Simulation summary

[r2SCAN+rVV10 shifted to the HSE06 gap] NaKAs3 [Fmmm, no. 69]: refractive index at 589 nm (along a) = 2.70, refractive index at 589 nm (along b) = 1.64, refractive index at 589 nm (along c) = 2.18
[LDA] Na2WO4 [Fd-3m]: computed smallest direct gap = 5.071 eV
[r2SCAN] MoNb4Sb4(3 1 0) surface [I4/m, no. 87], Sb (out of NbSb) termination above Nb, Sb, Nb (out of NbSb) and Mo: surface energy = 0.91 J/m2
[MACE-MPA-0 (machine-learned potential)] Ta3Ru2 [R-3m]: elastic constant C11 = 217.3 GPa, elastic constant C12 = 147.3 GPa, elastic constant C13 = 184.2 GPa, elastic constant C33 = 303.0 GPa, elastic constant C44 = 3.95 GPa